Simulation summary

Formula  Space group  Functional  Electric field gradient V_zz at V [×10²¹ V/m²]  Vanadium electric field gradient (EFG) asymmetry parameter  Unsigned quadrupole coupling constant (QCC) of V [MHz]  Highest ν_NQR(V) [MHz]  Electric field gradient V_zz at Bi [×10²¹ V/m²]  Bismuth electric field gradient (EFG) asymmetry parameter
Ti₆VBi₂  P6̄2m, #189  r2SCAN  4.16  0.00  5.23  1.12  17.1  0.00